First-principles data

When Ca2(O2)Cl3 in C2/m, monoclinic is calculated with r2SCAN, the c-axis hole mass mh,c is 6.8 m_e and the hole effective mass along b is 38 m_e.
When BaFe2F7 in P-1, triclinic is calculated with r2SCAN+U, the magnetization M is 0.10 Bohr magnetons per atom.